DFT results

crystal & space group & theory & cell volume (hexagonal axes) [Å³] & number of formula units Z \\
\hline
rhombohedral Al$_{2}$AsBi & No. 160 & PET-OMat-S (machine-learned potential) & 678.2 & 6 \\